Calculated properties

Q: What does r²SCAN+rVV10 give for NaLiScCl₅ (C2/c)?
A: The field gradient Vzz (Na) is -1.16 ×10²¹ V/m², the field gradient's asymmetry (Na) is 0.69, the quadrupole coupling size (Na) is 2.93 MHz, the highest NQR line (Na) is 1.58 MHz, the field gradient Vzz (Li) is 0.034 ×10²¹ V/m² and the field gradient's asymmetry (Li) is 0.11.

Q: What does r²SCAN+rVV10 give for Y₄PtTeSe₂ (P2/m)?
A: The field gradient Vzz (Te) is 4.20 ×10²¹ V/m² and the field gradient's asymmetry (Te) is 0.24.

Task: estimate the r²SCAN result for VMn₂Al₃ (P4mm).
Answer: field gradient Vzz (V) 0.90 ×10²¹ V/m², field gradient's asymmetry (V) 0.00, quadrupole coupling size (V) 1.13 MHz and highest NQR line (V) 0.241 MHz

Task: estimate the r²SCAN result for K₂ScIO₆ (R3̄m).
Answer: field gradient Vzz (Sc) 0.066 ×10²¹ V/m², field gradient's asymmetry (Sc) 0.00, quadrupole coupling size (Sc) 0.350 MHz and highest NQR line (Sc) 0.075 MHz

Q: What does r²SCAN give for Sr2Cr2OSe2F2 (I4/mmm)?
A: The field gradient Vzz (Sr) is 1.89 ×10²¹ V/m², the field gradient's asymmetry (Sr) is 0.00, the quadrupole coupling size (Sr) is 14.0 MHz, the highest NQR line (Sr) is 2.33 MHz, the field gradient Vzz (Cr) is 4.83 ×10²¹ V/m² and the field gradient's asymmetry (Cr) is 0.29.

Task: estimate the r²SCAN result for Cu4Au3Zn2 (P-1).
Answer: field gradient Vzz (Zn) 2.09 ×10²¹ V/m², field gradient's asymmetry (Zn) 0.27, quadrupole coupling size (Zn) 6.16 MHz and highest NQR line (Zn) 1.82 MHz

Q: What does r²SCAN give for Pd₂IrTe₂ (Ibam)?
A: The field gradient Vzz (Pd) is -3.33 ×10²¹ V/m², the quadrupole coupling size (Pd) is 53.1 MHz, the highest NQR line (Pd) is 15.3 MHz, the field gradient Vzz (Te) is -11.5 ×10²¹ V/m² and the field gradient's asymmetry (Te) is 0.67.

Task: estimate the r²SCAN result for Cs₂CaPuO₆ (Fm3̄m).
Answer: field gradient Vzz (Cs) 0.00 ×10²¹ V/m², field gradient Vzz (Ca) 0.00 ×10²¹ V/m², field gradient Vzz (Pu) 0.00 ×10²¹ V/m², field gradient Vzz (O) 5.58 ×10²¹ V/m², field gradient's asymmetry (O) 0.00 and quadrupole coupling size (O) 3.45 MHz